DFT results

KSrIrH6 in F-43m was studied in r2SCAN, where its nearest-neighbour Ir–H distance equals 1.67 Å, its nearest-neighbour K–H distance equals 2.75 Å and its nearest-neighbour Sr–H distance equals 2.75 Å.
Within r²SCAN+rVV10, SnAs in C2/m is found to have a formation energy per atom of -0.08 eV per atom.
Within PBEsol, PdIn intermetallic in Pnma is found to have a V/N of 17.7 Å³ per atom.
MgCdY6Al4 intermetallic in P4/mmm was studied in HSE12, where its calculated Eg equals 0.00 eV.
the hafnium zirconium nickel germanide HfZr2Ni4Ge4 in Immm was studied in PBEsol, where its Debye temperature from elastic constants equals 436.6 K.
Within r2SCAN, MnPd4Al intermetallic in Cmmm is found to have a formation energy per atom of -0.61 eV per atom.
Within HSE06, substitutional indium on the tin site (In_Sn) in barium calcium tin selenide Ba2CaSnSe4 in P2/m (1 in 4) (remark: doubtful: a hybrid seldom loses a moment, so this one has probably kept a false state from its start) is found to have a calculated largest gap near EF of 1.099 eV, a calculated ε(lowest unoccupied) − ε(highest occupied) of 0.000 eV, a total spin magnetic moment of the cell of 0.000 μB and a largest single-site spin moment (m_max) of 0.000 μB.
Within HSE06, substitutional boron on the silicon site (B_Si) in spurrite Ca5Si2O8(CO3) (site 4e at 0.44 0.22 0.37) is found to have a (+/0) donor level above the valence band of 0.75 eV, a (+/0) donor level below the conduction band of 5.64 eV, a (0/−) acceptor level above the valence band of 1.32 eV and a (0/−) acceptor level below the conduction band of 5.07 eV.
Ni10As2TeSe3 in Amm2 was studied in r²SCAN+D3(BJ), where its density equals 7.787 g cm⁻³, its ⟨dNN⟩ equals 2.364 Å, its a equals 5.145 Å, its b-axis lattice constant equals 5.149 Å, its unit-cell parameter c equals 17.73 Å and its average distance between Te and its 4 nearest neighbours equals 2.476 Å.
Within r²SCAN+D3(BJ), the titanium platinum selenide TiPt2Se6 in P-3m1 (at 6 GPa) (remark: without LO-TO splitting) is found to have a highest phonon wavenumber at q = 0 (without LO–TO splitting) of 315 cm⁻¹.
Within r2SCAN, La5YGa6 intermetallic in Cmmm is found to have a bare conduction-electron plasma energy Ep of 3.35 eV, a minimum unscreened plasma energy over polarizations of 3.19 eV, a lowest plasmon energy of 12.68 eV, a −ε1/ε2 at 633 nm of 0.23, a total solar absorptance of an opaque surface of 37 % and a daylight transmission at 10 nm thickness of 17 %.
wurtzite-derived Zn2PN3(100) covered by B2 ThTe(110) was studied in r²SCAN+rVV10, where its shortest interatomic distance across the interface equals 2.36 Å and its interface dipole barrier equals -0.82 eV.